First-principles data

When ordered Zn0.5Cd0.5O2 (P21/c) is calculated with WC (remark: doubtful: it includes the strain energy of another functional's geometry), the mixing energy relative to ZnO2 and CdO2 in the Pa-3 structure is 26.35 meV per atom. When Ir-193 Moessbauer spectrometry of IrCoY2 (Fm-3m) is calculated with r²SCAN, the δ(Ir) relative to metallic Ir is 1.96 mm/s. We ran r²SCAN on Ga3SbNAs3 (Amm2) and found that its lowest Γ-point phonon frequency excluding acoustic modes (imaginary reported as negative) is 45.69 cm^-1. When La2Ni3P4 (P-4m2) is calculated with PET-OMat-S (machine-learned potential), the formation energy per atom is -1.03 eV/atom. We ran r²SCAN on Hf2Lu2O7 (C2/m) and found that its electron effective mass m* is 0.47 m_e. When YCoIrGe2 (I-4m2) is calculated with GGA-PBEsol, the formation energy per atom is -0.72 eV/atom. When SrGe3S4 (Pm) is calculated with r²SCAN (remark: signs depend on the cell's orientation), the d31 is -20.2 pC/N, the d32 is 17.0 pC/N, the d33 is 5.6 pC/N and the d35 is 8.5 pC/N. When Ta2CoIrSi2 (P-4m2) is calculated with HLE17 (remark: doubtful), the electron effective mass m* is 0.23 m_e.